* CoVHf (Amm2): r²SCAN E_above_hull 70 meV atom⁻¹, cohesive energy per atom 5.46 eV per atom, DOS(E_F) 0.71 per eV per atom, γ_band 5.04 mJ/(mol K²), density 10.91 g/cm3, heat of formation with spin-orbit effects included -0.210 eV per atom
* TiTa7 (P4/mmm), -1% uniaxial strain along [001]: PBEsol+DMFT electronic specific heat coefficient 30.520 mJ/(mol K²)
* V2TaGe6 (C222), on the lattice of TaNb2Ge6: PBEsol+DMFT electronic specific heat coefficient 19.737 mJ/(mol K²)
* BaRhCu (P-6m2): r²SCAN E_above_hull 83 meV atom⁻¹, cohesive energy per atom 3.87 eV per atom, DOS(E_F) 0.27 per eV per atom, γ_band 1.92 mJ/(mol K²), density 7.03 g/cm3